Computed values

MnN2Se2 (C2/m) was studied in HSE, where its theoretical VBM–CBM gap equals 0.00 eV. Within HSE, N_Se in HgIn4As4Se (R3m) is found to have an acceptor ionization energy (-/0) of 0.03 eV and a (-/0) acceptor level below the conduction band of 0.27 eV. Within HSE, the (100) surface of La3Bi5O12 (I-43m) (ending in half a plane of La2Bi4 over Bi, from the bulk band edges) is found to have a CBM depth below vacuum of 1.35 eV. AsP3 (Pm) was studied in r2SCAN+rVV10, where its bulk modulus B equals 48 GPa. Within r²SCAN, Se substituting for Br in HfCl2Br2 (P2/c) (1 in 12) (remark: doubtful: it includes the strain energy of another functional's geometry) is found to have a ΔE_sub of 2.38 eV. IrSb (P63/mmc) was studied in PBEsol with spin–orbit coupling, where its T_c (μ* = 0.10) equals 5.7 K and its T_c (μ* = 0.16) equals 3.7 K. Within r²SCAN, LaZrO2 (P-3m1) is found to have a net magnetization of 0.00 μB/atom. Within r²SCAN, ScTiFeCo (F-43m) is found to have a number of electrons in occupied 3d states per Sc atom of 2.1, an occupied Sc 3d band center relative to the Fermi level of -2.00 eV, a number of electrons in occupied 3d states per Ti atom of 2.9, an occupied Ti 3d band center relative to the Fermi level of -1.82 eV, a number of electrons in occupied 3d states per Fe atom of 7.0 and an occupied Fe 3d band center relative to the Fermi level of -1.43 eV. a (010)-oriented HgBiSb surface (C2/m) was studied in r2SCAN+rVV10, where its work function Φ equals 4.15 eV. Co migration by the interstitial mechanism in Ga2O3 (β-phase, charge +1, unpaired electrons: 2) was studied in r²SCAN (remark: this method missed its lab check), where its E_m along [0 1 0] equals 0.15 eV. SrNiGeN (P4/nmm) was studied in r²SCAN, where its electron-phonon resistivity at 300 K equals 42.9 μΩ cm. Within r2SCAN+rVV10 with HSE06 band edges, H_i in ScInS3 (Cmc2_1) (in the growth that favours it most) (remark: further charges may be stable) is found to have a defect formation energy ΔH_D,q (q = +1, E_F = E_V) of -0.32 eV and a defect formation energy ΔH_D,q (q = -1, E_F = E_V) of 3.50 eV. Within r²SCAN, Sr8RhAu2 (C2/m) is found to have a shear modulus μ of 9.8 GPa, a modulus of elasticity of 25.6 GPa, a Poisson ratio of 0.31, a density of 4.38 g/cm3, a bulk modulus of 22.4 GPa and an A_U of 0.85. Within r²SCAN, V_O^0 in Lu2WO6 (P321) (O-rich) is found to have a defect formation energy of 5.99 eV. Within HSE, Sr6Ca2CuCo7O24 (P1) is found to have a theoretical VBM–CBM gap of 0.00 eV. Within AMSET without the carriers' screening of phonons (r2SCAN's bands fitted to HSE06's, with spin-orbit coupling), Cs2Te3 (Cmc2_1) is found to have a fraction of hole scattering due to polar phonons in the pure crystal at 600 K of 84 %, a p-type power factor anisotropy at 600 K (AMSET, best-axis peak over worst-axis value at the same doping) of 16.6, a (S²σ)_max for hole doping along the highest-PF axis (AMSET, T = 600 K) of 4.8 μW/(cm K²), an electrical conductivity σ computed with AMSET for 10¹⁹ cm⁻³ hole doping at 600 K of 2 S/cm and a μ_h (p = 10¹⁹ cm⁻³, 600 K, AMSET) of 1 cm2/V·s.